NaNi(SO4)F (C2/c)
functional: r2SCAN+U
vibrational entropy (50 K): 15.2 J/(mol K)
vibrational entropy (100 K): 46.4 J/(mol K)
vibrational entropy (200 K): 108.0 J/(mol K)
vibrational entropy (298 K): 159.2 J/(mol K)
vibrational entropy (600 K): 270.4 J/(mol K)
vibrational entropy (1000 K): 364.8 J/(mol K)

CoNi₅ (C2/m), +1% isotropic strain within the (001) plane
functional: PBEsol+DMFT
electronic heat capacity coefficient γ: 144.48 mJ/(mol K²)

cobalt-hafnium-silicon metallic glass (70 at.% Co, 15 at.% Hf and 15 at.% Si)
functional: r2SCAN
remark: a learned potential made the glass
vibrational entropy at 300 K: 3.62 k_B per atom
zero-point energy: 37.4 meV/atom

Ca2ZrRh3 (Cmmm)
functional: r2SCAN
energy above hull: 32 meV/atom
cohesive energy: 4.95 eV/atom
states at Fermi level: 0.41 per eV per atom
unenhanced Sommerfeld coefficient: 5.76 mJ/(mol K²)
density: 7.02 g/cm³

Ti10CdIn (C2/m), -3% uniaxial strain along [100]
functional: PBEsol+DMFT
electronic heat capacity coefficient γ: 57.61 mJ/(mol K²)

ScCu₂Si₂ (I4/mmm)
functional: r2SCAN
energy above hull: 0.0 meV/atom
cohesive energy: 4.76 eV/atom
states at Fermi level: 0.20 per eV per atom
unenhanced Sommerfeld coefficient: 2.40 mJ/(mol K²)
density: 5.23 g/cm³

Ti₃Ru₄Zn (R3̄m)
functional: r2SCAN
energy above hull: 4 meV/atom
cohesive energy: 5.74 eV/atom
states at Fermi level: 0.59 per eV per atom
unenhanced Sommerfeld coefficient: 11.12 mJ/(mol K²)
density: 9.04 g/cm³

Y₂Co₂Ga (Immm)
functional: PBEsol+DMFT
electronic heat capacity coefficient γ: 13.800 mJ/(mol K²)

TaNi (Pnma)
functional: PBEsol+DMFT
electronic heat capacity coefficient γ: 3.266 mJ/(mol K²)

P₂Te (C2/m)
functional: r2SCAN+rVV10
energy above hull: 95 meV/atom
cohesive energy: 3.10 eV/atom
states at Fermi level: 0.32 per eV per atom
unenhanced Sommerfeld coefficient: 2.25 mJ/(mol K²)
density: 4.39 g/cm³
formation energy with spin-orbit coupling: 0.094 eV/atom

ScMg₄Pd₁₅ (P4/mmm)
functional: r2SCAN
energy above hull: 8 meV/atom
cohesive energy: 4.16 eV/atom
states at Fermi level: 0.88 per eV per atom
unenhanced Sommerfeld coefficient: 41.6 mJ/(mol K²)
density: 9.43 g/cm³

(1 1 0) MgHfNiZn surface (F4̄3m), film 4.4 angstroms in thickness
functional: PBEsol+DMFT
electronic heat capacity coefficient γ: 9.356 mJ/(mol K²)

C6H6Li2O6 (C2/m)
functional: r2SCAN+rVV10
isochoric heat capacity (50 K): 34 J/(mol K)
isochoric heat capacity (100 K): 88 J/(mol K)
isochoric heat capacity (200 K): 176 J/(mol K)
isochoric heat capacity (298 K): 240 J/(mol K)
isochoric heat capacity (600 K): 350 J/(mol K)
isochoric heat capacity (1000 K): 412 J/(mol K)

W2VSnS8 (Imm2)
functional: PBEsol+DMFT
electronic heat capacity coefficient γ: 31.72 mJ/(mol K²)

Fe3Sn6Sb (C2/m), double counting: fixed, bands: r2scan, kelvin: 600
functional: r2SCAN+DMFT at 600 K with a fixed double counting
magnetic ions' share of the states at the poorer edge of the gap by DMFT, taken as 0 if there is no gap or a wide band sets it: 0.00 %
electronic heat capacity coefficient by DMFT: 37 mJ/(mol K²)

La₃NiPd₂Sn₃ (P6̄2m)
functional: r2SCAN
energy above hull: 0.0 meV/atom
cohesive energy: 4.71 eV/atom
states at Fermi level: 0.23 per eV per atom
unenhanced Sommerfeld coefficient: 4.77 mJ/(mol K²)
density: 8.23 g/cm³
formation energy with spin-orbit coupling: -0.889 eV/atom